Simulation summary

naumannite (silver(I) selenide), holes by r2SCAN + spin-orbit coupling (remark: The undoped crystal's own electrons and holes change the coefficient by 10 μV/K or more up to 10²⁰ per cm³ at 300 K, up to 10²⁰ at 600 K and up to 10²¹ at 900 K, and the second set's often at heavier doping and lower temperature too. Those values, of which some even have their sign reversed, hang on the overlap, and on giving electrons and holes the same relaxation time. r2SCAN can close a real gap. HSE06 gives these bands no gap) => thermoelectric power (TEP) at 300 K with doping of 1e+18 per cubic centimetre -27 uV/K, thermoelectric power (TEP) at 300 K with doping of 1e+19 per cubic centimetre -9 uV/K, thermoelectric power (TEP) at 300 K with doping of 1e+20 per cubic centimetre 84 uV/K, thermoelectric power (TEP) at 300 K with doping of 1e+21 per cubic centimetre 66 uV/K
rhombohedral aluminium carbide (No. 166), electrons by r2SCAN + spin-orbit coupling => thermoelectric power (TEP) at 300 K with doping of 1e+18 per cubic centimetre -510 uV/K, thermoelectric power (TEP) at 300 K with doping of 1e+19 per cubic centimetre -317 uV/K, thermoelectric power (TEP) at 300 K with doping of 1e+20 per cubic centimetre -156 uV/K, thermoelectric power (TEP) at 300 K with doping of 1e+21 per cubic centimetre -36 uV/K
BaCaSiS4 (P21/m), holes by r2SCAN + spin-orbit coupling => thermoelectric power (TEP) at 300 K with doping of 1e+18 per cubic centimetre 582 uV/K, thermoelectric power (TEP) at 300 K with doping of 1e+19 per cubic centimetre 385 uV/K, thermoelectric power (TEP) at 300 K with doping of 1e+20 per cubic centimetre 203 uV/K, thermoelectric power (TEP) at 300 K with doping of 1e+21 per cubic centimetre 57 uV/K
Al4SiO8 (No. 12), electrons by r2SCAN + spin-orbit coupling => thermoelectric power (TEP) at 300 K with doping of 1e+18 per cubic centimetre -381 uV/K, thermoelectric power (TEP) at 300 K with doping of 1e+19 per cubic centimetre -192 uV/K, thermoelectric power (TEP) at 300 K with doping of 1e+20 per cubic centimetre -58 uV/K
Ba2ZnSb2 (Ibam), holes by r2SCAN + spin-orbit coupling (remark: The undoped crystal's own electrons and holes change the coefficient by 10 μV/K or more up to 10¹⁹ per cm³ at 600 K and up to 10¹⁹ at 900 K, and the second set's often at heavier doping and lower temperature too. Those values hang on the gap, and on giving electrons and holes the same relaxation time. r2SCAN usually makes a gap too narrow. HSE06 gives these bands a gap of 0.58 eV) => thermoelectric power (TEP) at 300 K with doping of 1e+18 per cubic centimetre 462 uV/K, thermoelectric power (TEP) at 300 K with doping of 1e+19 per cubic centimetre 270 uV/K, thermoelectric power (TEP) at 300 K with doping of 1e+20 per cubic centimetre 110 uV/K, thermoelectric power (TEP) at 300 K with doping of 1e+21 per cubic centimetre 40 uV/K
ZrSe3 (zirconium triselenide) (No. 63), electrons by HSE06 + spin-orbit coupling => thermoelectric power (TEP) at 300 K with doping of 1e+18 per cubic centimetre -537 uV/K, thermoelectric power (TEP) at 300 K with doping of 1e+19 per cubic centimetre -341 uV/K, thermoelectric power (TEP) at 300 K with doping of 1e+20 per cubic centimetre -162 uV/K, thermoelectric power (TEP) at 300 K with doping of 1e+21 per cubic centimetre -38 uV/K
Ba2GeO2S2 (No. 11), electrons by r2SCAN + spin-orbit coupling => thermoelectric power (TEP) at 300 K with doping of 1e+18 per cubic centimetre -446 uV/K, thermoelectric power (TEP) at 300 K with doping of 1e+19 per cubic centimetre -253 uV/K, thermoelectric power (TEP) at 300 K with doping of 1e+20 per cubic centimetre -93 uV/K, thermoelectric power (TEP) at 300 K with doping of 1e+21 per cubic centimetre -34 uV/K
Sb4Se3 (No. 166), holes by r2SCAN + spin-orbit coupling (remark: The undoped crystal's own electrons and holes change the coefficient by 10 μV/K or more up to 10²⁰ per cm³ at 300 K, up to 10²⁰ at 600 K and up to 10²⁰ at 900 K, and the second set's often at heavier doping and lower temperature too. Those values, of which some even have their sign reversed, hang on the overlap, and on giving electrons and holes the same relaxation time. r2SCAN can close a real gap. HSE06 gives these bands no gap) => thermoelectric power (TEP) at 300 K with doping of 1e+18 per cubic centimetre 37 uV/K, thermoelectric power (TEP) at 300 K with doping of 1e+19 per cubic centimetre 35 uV/K, thermoelectric power (TEP) at 300 K with doping of 1e+20 per cubic centimetre 20 uV/K
Hg2ZnTe3 (No. 9), holes by HSE06 + spin-orbit coupling => thermoelectric power (TEP) at 300 K with doping of 1e+18 per cubic centimetre 426 uV/K, thermoelectric power (TEP) at 300 K with doping of 1e+19 per cubic centimetre 236 uV/K, thermoelectric power (TEP) at 300 K with doping of 1e+20 per cubic centimetre 88 uV/K, thermoelectric power (TEP) at 300 K with doping of 1e+21 per cubic centimetre 28 uV/K
costibite cobalt antimony sulfide, holes by r2SCAN + spin-orbit coupling (remark: The undoped crystal's own electrons and holes change the coefficient by 10 μV/K or more up to 10²⁰ per cm³ at 300 K, up to 10²⁰ at 600 K and up to 10²⁰ at 900 K, and the second set's often at heavier doping and lower temperature too. Those values, of which some even have their sign reversed, hang on the overlap, and on giving electrons and holes the same relaxation time. r2SCAN can close a real gap. HSE06 gives these bands a gap of 0.58 eV) => thermoelectric power (TEP) at 300 K with doping of 1e+18 per cubic centimetre 22 uV/K, thermoelectric power (TEP) at 300 K with doping of 1e+19 per cubic centimetre 33 uV/K, thermoelectric power (TEP) at 300 K with doping of 1e+20 per cubic centimetre 86 uV/K, thermoelectric power (TEP) at 300 K with doping of 1e+21 per cubic centimetre 28 uV/K
SiP2O7 (silicon pyrophosphate) (No. 176), electrons by r2SCAN + spin-orbit coupling => thermoelectric power (TEP) at 300 K with doping of 1e+18 per cubic centimetre -410 uV/K, thermoelectric power (TEP) at 300 K with doping of 1e+19 per cubic centimetre -219 uV/K, thermoelectric power (TEP) at 300 K with doping of 1e+20 per cubic centimetre -70 uV/K
Ag5VO4F2 (No. 38), electrons by HSE06 + spin-orbit coupling => thermoelectric power (TEP) at 300 K with doping of 1e+18 per cubic centimetre -534 uV/K, thermoelectric power (TEP) at 300 K with doping of 1e+19 per cubic centimetre -337 uV/K, thermoelectric power (TEP) at 300 K with doping of 1e+20 per cubic centimetre -152 uV/K, thermoelectric power (TEP) at 300 K with doping of 1e+21 per cubic centimetre -36 uV/K